crystal; space group; theory; result
NiNb3S6; P6_322; r2SCAN; "cell volume V 349.0 Å³; number of formula units Z 2; volume per atom 17.45 Å³"
HfMn3P2; I4mm; AM05; "cell volume V (12 atoms) 155.2 Å³; volume per atom 12.93 Å³"
GaAl3Sb3As; Pmm2; LAK; "cell volume V 231.4 Å³; number of atoms in the cell 8"
Si4Ge3Sn; Cm; PBE; "cell volume V 374.1 Å³; number of formula units Z 2"
K2BrCl; P4/mmm; PBEsol; "cell volume V 112.4 Å³; number of formula units Z 1; volume per atom 28.11 Å³"
Mg5Pt6In; Immm; SevenNet-l3i5 (machine-learned potential); "cell volume V 389.3 Å³; number of formula units Z 2; volume per atom 16.22 Å³"
TiMoCSi; R3m; PBEsol; cell volume V (hexagonal axes, Z = 3) 153.2 Å³
NiAs-type SnCu; -; PW91; cell volume V (Z = 2) 78.07 Å³
Heusler MnPd2Sb; -; PBE; cell volume V (16 atoms) 271.5 Å³
C14 ZrMn2; P6_3/mmc; MACE-MPA-0 (machine-learned potential); "cell volume V 174.4 Å³; number of atoms in the cell 12; volume per atom 14.54 Å³"
Cd3STe2; Imm2; PET-OMAD-S (machine-learned potential); cell volume V (Z = 2) 368.9 Å³
Ca2SbI; R-3m; LDA; cell volume V (hexagonal axes, Z = 3) 385.6 Å³